DFT results

GaZn₂Y₃ [#12] by HSE06 -> unit cell volume 276.0 Å³, number of atoms in the cell 12
In3GaAs4 [Cm] by PBEsol -> volume of the conventional unit cell 428.1 Å³, number of formula units Z 2
AlWFe₂ [#225] by r2SCAN -> unit-cell volume (16 atoms) 204.2 Å³
PtMo₂Ti₃ [#123] by r2SCAN -> conventional cell volume 93.90 Å³, number of atoms in the cell 6, volume per atom 15.65 Å³
AgPO3 [R-3] by PBEsol -> volume of the conventional unit cell (hexagonal axes) 314.3 Å³, number of formula units Z 6, volume per atom 10.48 Å³
AgCu₂La₅ [#140] by r2SCAN -> unit cell volume 917.1 Å³, number of formula units Z 4
IrW₃ [#223] by TPSS -> unit cell volume 123.2 Å³, number of formula units Z 2
ZrMgTe₃ [#12] by r²SCAN+rVV10 -> conventional cell volume (20 atoms) 652.6 Å³